With PBEsol, we obtain for NiZr$_2$ [I4/mcm, #140] (-1.2% uniaxial deformation along [100]) a c lattice constant of 5.160 Å, a D$_{calc}$ of 7.562 g/cm³, an average nearest-neighbour interatomic distance of 2.667 Å, a shortest Ni nearest-neighbour distance of 2.580 Å, a maximum distance from Ni to its first-shell neighbors of 2.736 Å and an average lateral strain of 0.503 %. As measured, unstrained NiZr2 (I4/mcm) has a density of 7.234 g/cm³ (single crystal, 293 K). As measured, unstrained NiZr2 (CuAl2 type, I4/mcm) has a = 6.47, c = 5.24 Å (X-ray diffraction).
Calculations on CaNaP [Amm2, #38] with r2SCAN yield a net spin moment of 0.00 μ_B/atom.